La5AlSn2 (I4/mcm)
functional: r²SCAN
(ρλ)_max (worst transport axis): 50.4 ×10⁻¹⁶ Ω m²
current spin polarization: 26 %

Cs2NiPuO6 (C2/m)
functional: HSE06
theoretical E_g (direct): 2.01 eV

Sr2NiSbO6 (C2/m)
functional: HSE06
theoretical E_g (direct): 1.50 eV

FePt2Zn (I4/mmm)
functional: r²SCAN
magnetisation μ_0M: 0.82 T
spin polarization ratio at the Fermi level: -7 %